[DFT-LDA] ZrTiS2Se2 (P2/m), sheet, 2 layers: cleaving energy = 0.3 J/m^2
[r²SCAN+D3(BJ)] monoclinic Ga₆Se₅S (Cm), two-dimensional crystal, 2 layers thick: cleaving energy = 0.3 J/m^2
[HSE06+D3] GaAlS3 (Cmc21), sheet, 2 layers: cleaving energy = 0.3 J/m^2
[DFT-LDA] monoclinic RhSeI (P2₁/m), two-dimensional crystal, 1 monolayer: cleaving energy = 0.2 J/m^2
[PET-OMat-S+D3(BJ) (machine-learned potential)] NbCoTe2 (P3m1), sheet, 3 layers: cleaving energy = 0.6 J/m^2
[r²SCAN+D3(BJ)] Ti2CF2 (P-3m1), sheet, 2 layers: cleaving energy = 0.5 J/m^2
[DFT-LDA] monoclinic ZrSnS₄ (C2/c), two-dimensional crystal, 2 layers thick: cleaving energy = 0.3 J/m^2
[DFT-LDA] rhombohedral GeBi₂Se₄ (R3̄m), two-dimensional crystal, 2 layers thick: cleaving energy = 0.3 J/m^2
[r²SCAN+D3(BJ)] rhombohedral Cu₂SnBr₆ (R3̄), two-dimensional crystal, 4 layers thick: cleaving energy = 0.3 J/m^2
[r²SCAN+D4] orthorhombic AgC₄N₃ (silver tricyanomethanide) (Ima2), two-dimensional crystal, 1 monolayer: cleaving energy = 0.3 J/m^2
[rVV10] SbSeCl (P3m1), sheet, 2 layers: cleaving energy = 0.4 J/m^2
[rVV10] monoclinic ordered PtSe₁.₄Te₀.₆ (Cm), two-dimensional crystal, 1 monolayer: cleaving energy = 0.6 J/m^2